DFT results

TaCu (space group #123) | DFT-r2SCAN | atomic volume: 14.8 Å³/atom
HgCd3Se4 (space group #215) | r2SCAN+rVV10 | distance to the convex hull: 9 meV/atom | cohesive energy: 2.54 eV atom⁻¹ | crystallographic density D_x: 6.21 g/cm3 | formation energy E_f calculated with spin–orbit coupling (SOC): -0.600 eV atom⁻¹
Ba2Sc2Sb2S (space group #139) | r2SCAN+rVV10 (remark: metallic, and in good metals electrons carry most of the heat) | B/G: 1.76 | longitudinal wave speed c_L: 3.97 km s⁻¹ | transverse acoustic velocity: 2.26 km s⁻¹ | average speed of sound: 2.51 km s⁻¹ | T_Debye: 240 K | κ_min: 0.49 W/m-K
Y5O4(SeO3)2Cl3 (space group #12) | r2SCAN+SOC | E_g (r2SCAN+SOC): 4.35 eV